Simulation summary

Task: estimate the PBEsol result for Si₃Ge₂Sn (No. 156).
Answer: conventional cell volume 139.4 Å³ and number of formula units Z 1

Task: estimate the HSE06 result for MgPb2SnSe3S (Pm).
Answer: unit cell volume (Z = 1) 211.3 Å³ and volume per atom 26.41 Å³